Computed values

r2SCAN+rVV10 run on monoclinic Tl2Hg3S4 [C2/c, No. 15] finished: net magnetic moment = 0.0 μB/atom
PBEsol run on trigonal CaH12O6Br2 [P321, No. 150], Br_i^×, relative to the pure elements, supercell of 42 atoms finished: formation energy = 1.2 eV